Pnma IrSi(011) on Pnma Ni2Si(100) by r2SCAN+rVV10 → work of separation 3.40 J/m2, minimum atom–atom distance between film and substrate 2.20 Å, work function of IrSi minus that of Ni$_2$Si 0.308 eV
Pa-3 PtP$_2$(110)/P31c Ge$_3$N$_4$(10-10) interface by r2SCAN+rVV10 → work of separation 2.20 J/m2, minimum atom–atom distance between film and substrate 1.70 Å, interface dipole barrier -0.0599 eV
I4$_1$/amd Sn(100)/P6$_3$/mmc Nb$_2$GaC(0001) interface, coincidence cell 2 by r2SCAN+rVV10 → work of separation 3.22 J/m2, minimum atom–atom distance between film and substrate 2.87 Å, work function of Sn minus that of Nb$_2$GaC -0.613 eV
Fm-3m CaO(100)/Pm-3m CsPbF$_3$(100) interface by r2SCAN+rVV10 → work of separation 0.792 J/m2, minimum atom–atom distance between film and substrate 2.30 Å, interface dipole barrier -0.604 eV
P4/mcc TaTe$_4$(100)/Im-3m W(110) interface, coincidence cell 3 by r2SCAN+rVV10 → work of separation 2.00 J/m2, minimum atom–atom distance between film and substrate 2.60 Å, work function of TaTe$_4$ minus that of W -0.0886 eV
P6$_3$/mmc Ta$_2$GaC(0001)/Pnma Mg$_2$SiO$_4$(101) interface by r2SCAN+rVV10 (remark: this method failed a lab check: work of separation) → work of separation 1.75 J/m2
ZrO$_2$(101) (tetragonal zirconia structure)/Re(0001) interface by r2SCAN+rVV10 (remark: this method failed a lab check: a work of adhesion's change between two substrates) → work of separation 1.55 J/m2, metal–substrate work of adhesion W$_a$ (not exceeding 2σ_metal) 1.55 J/m2, wetting angle 121 degrees
P-6m2 InSe(0001)/P6$_3$/mmc ScAl$_3$C$_3$(0001) interface by r2SCAN+rVV10 → work of separation 0.868 J/m2, minimum atom–atom distance between film and substrate 2.97 Å
Pnma NiSi(001)/Pnnm FeP$_2$(010) interface by r2SCAN+rVV10 (remark: this method failed a lab check: work of separation) → work of separation 2.74 J/m2
Im-3m Ra(111) on Fm-3m AcH2(111) by r2SCAN+rVV10 → work of separation 0.63 J/m2, minimum atom–atom distance between film and substrate 2.67 Å, work function of Ra minus that of AcH$_2$ -0.05 eV
P6$_3$/mmc InSe(0001)/Pnma BaI$_2$(001) interface by r2SCAN+rVV10 → work of separation 0.206 J/m2, minimum atom–atom distance between film and substrate 3.60 Å, interface dipole barrier -0.159 eV
P-6m2 NbN(10-12)/Pm-3m BaZrO$_3$(100) interface, coincidence cell 2 by r2SCAN+rVV10 (remark: this method failed a lab check: work of separation) → work of separation 2.78 J/m2
Pm-3m Ni$_3$Si(110)/Fm-3m HfO$_2$(110) interface by r2SCAN+rVV10 (remark: this method failed a lab check: work of separation) → work of separation 2.84 J/m2
Cmc21 Ag2GeS3(110) on P21/c TaON(11-1) by r2SCAN+rVV10 → work of separation 0.994 J/m2, minimum atom–atom distance between film and substrate 1.81 Å, interface dipole barrier 0.0557 eV
P4/mmm TiAl(101)/P6$_3$/mmc Ti(0001) interface, coincidence cell 2 by r2SCAN+rVV10 → work of separation 4.41 J/m2, minimum atom–atom distance between film and substrate 2.83 Å, work function of TiAl minus that of Ti -0.270 eV
P4/nmm BiOCl(001) on P41212 TeO2(100) by r2SCAN+rVV10 → work of separation 0.200 J/m2, minimum atom–atom distance between film and substrate 3.27 Å, interface dipole barrier 0.0500 eV